First-principles data

Ba31YO31N (P4mm) | r2SCAN0 | computed energy gap: 3.01 eV
monoclinic Ba1 C1 F1 (No. 12), (010) surface, 6.5 Å thick film | hybrid DFT (HSE06) | surface electron affinity χ: 0.77 eV